Computed values

In the lab, Fe0.92O (alloy, rock salt, Fm-3m) shows a longitudinal speed of sound of 6.538 km/s (single crystal, 298 K, Hill average from single-crystal constants, resonance), a transverse speed of sound of 2.849 km/s (298 K, Hill average of single-crystal constants, resonance) and a Debye temperature of 440.8 K (single crystal, 298 K, from elastic constants, Hill average from single-crystal constants). With r2SCAN+U, we obtain for Fe23O25 (P-1, triclinic) a B/G of 2.52, a v_l of 6.80 km/s, a shear wave velocity of 3.47 km/s, a v_m of 3.89 km/s, a Debye temperature of 531 K and a minimum phonon thermal conductivity of 1.6 W m-1 K-1.
With DFT-r2SCAN, we obtain for NbVPd6 (P4/mmm, tetragonal) (remark: metallic, and in good metals electrons carry most of the heat) a B/G of 2.14, a v_l of 5.38 km/s, a shear wave velocity of 2.89 km/s, a v_m of 3.22 km/s, a Debye temperature of 388 K and a minimum phonon thermal conductivity of 1.0 W m-1 K-1.
With DFT-r2SCAN, we obtain for Zr5MoZn4 (P4/mmm) (remark: metallic, and in good metals electrons carry most of the heat) a B/G of 2.54, a v_l of 4.96 km/s, a shear wave velocity of 2.52 km/s, a v_m of 2.83 km/s, a Debye temperature of 318 K and a minimum phonon thermal conductivity of 0.80 W m-1 K-1.
Calculations on Rh3GaAl2 (P4/mmm, tetragonal) with DFT-r2SCAN (remark: metallic, and in good metals electrons carry most of the heat) yield a B/G of 2.08, a v_l of 6.27 km/s, a shear wave velocity of 3.39 km/s, a v_m of 3.79 km/s, a Debye temperature of 476 K and a minimum phonon thermal conductivity of 1.3 W m-1 K-1.
Calculations on La12ScMg3 (P4/mmm) with DFT-r2SCAN (remark: metallic, and in good metals electrons carry most of the heat) yield a B/G of 1.39, a v_l of 3.17 km/s, a shear wave velocity of 1.92 km/s, a v_m of 2.12 km/s, a Debye temperature of 194 K and a minimum phonon thermal conductivity of 0.37 W m-1 K-1.
Calculations on Ag6AuIn (P-6m2, hexagonal) with DFT-r2SCAN (remark: metallic, and in good metals electrons carry most of the heat) yield a B/G of 3.46, a v_l of 3.59 km/s, a shear wave velocity of 1.64 km/s, a v_m of 1.85 km/s, a Debye temperature of 211 K and a minimum phonon thermal conductivity of 0.56 W m-1 K-1.
Calculations on SrZn2F6 (C2/m) with DFT-r2SCAN yield a B/G of 2.73, a v_l of 4.75 km/s, a shear wave velocity of 2.36 km/s, a v_m of 2.65 km/s, a Debye temperature of 322 K and a minimum phonon thermal conductivity of 0.88 W m-1 K-1.
With DFT-r2SCAN, we obtain for TaNb14Rh (P4/mmm, tetragonal) (remark: metallic, and in good metals electrons carry most of the heat) a B/G of 3.80, a v_l of 5.18 km/s, a shear wave velocity of 2.29 km/s, a v_m of 2.58 km/s, a Debye temperature of 295 K and a minimum phonon thermal conductivity of 0.80 W m-1 K-1.
Calculations on La2NTe (Cccm) with r2SCAN+rVV10 yield a B/G of 1.70, a v_l of 3.72 km/s, a shear wave velocity of 2.14 km/s, a v_m of 2.37 km/s, a Debye temperature of 232 K and a minimum phonon thermal conductivity of 0.48 W m-1 K-1.
Calculations on Ba4In2Se2S5 (P4/mbm, tetragonal) with r2SCAN+rVV10 yield a B/G of 2.03, a v_l of 3.61 km/s, a shear wave velocity of 1.97 km/s, a v_m of 2.19 km/s, a Debye temperature of 214 K and a minimum phonon thermal conductivity of 0.45 W m-1 K-1.
With DFT-r2SCAN, we obtain for ScGaO3 (R-3, rhombohedral) a B/G of 2.39, a v_l of 8.01 km/s, a shear wave velocity of 4.15 km/s, a v_m of 4.64 km/s, a Debye temperature of 629 K and a minimum phonon thermal conductivity of 1.9 W m-1 K-1.
With DFT-r2SCAN, we obtain for Sr2Pd2Sn3 (C2/m, monoclinic) (remark: metallic, and in good metals electrons carry most of the heat) a B/G of 2.37, a v_l of 3.53 km/s, a shear wave velocity of 1.84 km/s, a v_m of 2.05 km/s, a Debye temperature of 208 K and a minimum phonon thermal conductivity of 0.46 W m-1 K-1.
With r2SCAN+rVV10, we obtain for C7H6CuMo2N4O7 (P-1, triclinic) a B/G of 1.78, a v_l of 4.48 km/s, a shear wave velocity of 2.54 km/s, a v_m of 2.82 km/s, a Debye temperature of 389 K and a minimum phonon thermal conductivity of 1.1 W m-1 K-1.
With DFT-r2SCAN, we obtain for BaIr2Sn2 (I4/mmm) (remark: metallic, and in good metals electrons carry most of the heat) a B/G of 3.57, a v_l of 3.75 km/s, a shear wave velocity of 1.69 km/s, a v_m of 1.91 km/s, a Debye temperature of 199 K and a minimum phonon thermal conductivity of 0.49 W m-1 K-1.
With r2SCAN+rVV10, we obtain for La6SiAs2S3 (C2/m, monoclinic) (remark: metallic, and in good metals electrons carry most of the heat) a B/G of 1.71, a v_l of 4.90 km/s, a shear wave velocity of 2.81 km/s, a v_m of 3.12 km/s, a Debye temperature of 307 K and a minimum phonon thermal conductivity of 0.64 W m-1 K-1.
Calculations on Ba2SrCaRh (P4/mmm, tetragonal) with DFT-r2SCAN (remark: metallic, and in good metals electrons carry most of the heat) yield a B/G of 1.74, a v_l of 3.02 km/s, a shear wave velocity of 1.72 km/s, a v_m of 1.92 km/s, a Debye temperature of 162 K and a minimum phonon thermal conductivity of 0.29 W m-1 K-1.
Calculations on Cu(OH)F (P21/c) with r2SCAN+rVV10 yield a B/G of 3.63, a v_l of 5.14 km/s, a shear wave velocity of 2.31 km/s, a v_m of 2.60 km/s, a Debye temperature of 364 K and a minimum phonon thermal conductivity of 1.2 W m-1 K-1.
Calculations on Ti2Nb2Mo3 (C2/m) with DFT-r2SCAN (remark: metallic, and in good metals electrons carry most of the heat) yield a B/G of 3.27, a v_l of 5.70 km/s, a shear wave velocity of 2.66 km/s, a v_m of 2.99 km/s, a Debye temperature of 350 K and a minimum phonon thermal conductivity of 0.95 W m-1 K-1.
Calculations on Y3Ag3Al8 (Immm, orthorhombic) with DFT-r2SCAN (remark: metallic, and in good metals electrons carry most of the heat) yield a B/G of 1.62, a v_l of 5.71 km/s, a shear wave velocity of 3.33 km/s, a v_m of 3.69 km/s, a Debye temperature of 409 K and a minimum phonon thermal conductivity of 0.96 W m-1 K-1.
Calculations on AgZn2Al3 (Cmc21, orthorhombic) with DFT-r2SCAN (remark: metallic, and in good metals electrons carry most of the heat) yield a B/G of 2.00, a v_l of 5.14 km/s, a shear wave velocity of 2.82 km/s, a v_m of 3.14 km/s, a Debye temperature of 364 K and a minimum phonon thermal conductivity of 0.91 W m-1 K-1.
Calculations on Ta4C3 (C2/m) with DFT-r2SCAN (remark: metallic, and in good metals electrons carry most of the heat) yield a B/G of 1.84, a v_l of 5.87 km/s, a shear wave velocity of 3.30 km/s, a v_m of 3.67 km/s, a Debye temperature of 473 K and a minimum phonon thermal conductivity of 1.3 W m-1 K-1.
Calculations on Th2N2Te (I4/mmm, tetragonal) with DFT-r2SCAN yield a B/G of 2.04, a v_l of 3.88 km/s, a shear wave velocity of 2.11 km/s, a v_m of 2.35 km/s, a Debye temperature of 249 K and a minimum phonon thermal conductivity of 0.57 W m-1 K-1.
Calculations on RbGdZnTe3 (Cmcm, orthorhombic) with r2SCAN+rVV10 yield a B/G of 1.83, a v_l of 2.65 km/s, a shear wave velocity of 1.49 km/s, a v_m of 1.66 km/s, a Debye temperature of 152 K and a minimum phonon thermal conductivity of 0.30 W m-1 K-1.
Calculations on Sc2MnRh3 (Cmmm, orthorhombic) with DFT-r2SCAN (remark: metallic, and in good metals electrons carry most of the heat) yield a B/G of 2.27, a v_l of 5.57 km/s, a shear wave velocity of 2.93 km/s, a v_m of 3.28 km/s, a Debye temperature of 390 K and a minimum phonon thermal conductivity of 1.0 W m-1 K-1.
With DFT-r2SCAN, we obtain for Sr4Zn3Ge (Pmm2, orthorhombic) (remark: metallic, and in good metals electrons carry most of the heat) a B/G of 1.82, a v_l of 3.48 km/s, a shear wave velocity of 1.96 km/s, a v_m of 2.18 km/s, a Debye temperature of 207 K and a minimum phonon thermal conductivity of 0.42 W m-1 K-1.
With r2SCAN+rVV10, we obtain for Cs4CuAgAs2 (C2/m) a B/G of 3.07, a v_l of 2.40 km/s, a shear wave velocity of 1.14 km/s, a v_m of 1.28 km/s, a Debye temperature of 117 K and a minimum phonon thermal conductivity of 0.25 W m-1 K-1.
With DFT-r2SCAN, we obtain for TaCuSi (Pnma) (remark: metallic, and in good metals electrons carry most of the heat) a B/G of 1.92, a v_l of 5.66 km/s, a shear wave velocity of 3.14 km/s, a v_m of 3.49 km/s, a Debye temperature of 434 K and a minimum phonon thermal conductivity of 1.2 W m-1 K-1.
With DFT-r2SCAN, we obtain for MgMn2Pd9 (P4/mmm) (remark: metallic, and in good metals electrons carry most of the heat) a B/G of 3.02, a v_l of 4.69 km/s, a shear wave velocity of 2.25 km/s, a v_m of 2.53 km/s, a Debye temperature of 306 K and a minimum phonon thermal conductivity of 0.84 W m-1 K-1.
With DFT-r2SCAN, we obtain for BaSr2SnO5 (Immm, orthorhombic) a B/G of 2.01, a v_l of 5.57 km/s, a shear wave velocity of 3.05 km/s, a v_m of 3.40 km/s, a Debye temperature of 400 K and a minimum phonon thermal conductivity of 1.0 W m-1 K-1.
Calculations on BaSrIn2Ge2 (P-3m1, trigonal) with DFT-r2SCAN (remark: metallic, and in good metals electrons carry most of the heat) yield a B/G of 1.36, a v_l of 3.84 km/s, a shear wave velocity of 2.34 km/s, a v_m of 2.58 km/s, a Debye temperature of 247 K and a minimum phonon thermal conductivity of 0.49 W m-1 K-1.
Calculations on InIr4Se8 (F-43m) with DFT-r2SCAN (remark: metallic, and in good metals electrons carry most of the heat) yield a B/G of 3.28, a v_l of 3.50 km/s, a shear wave velocity of 1.63 km/s, a v_m of 1.83 km/s, a Debye temperature of 192 K and a minimum phonon thermal conductivity of 0.46 W m-1 K-1.
With DFT-r2SCAN, we obtain for Na6CdCl8 (Fm-3m) a B/G of 1.62, a v_l of 4.08 km/s, a shear wave velocity of 2.38 km/s, a v_m of 2.64 km/s, a Debye temperature of 274 K and a minimum phonon thermal conductivity of 0.60 W m-1 K-1.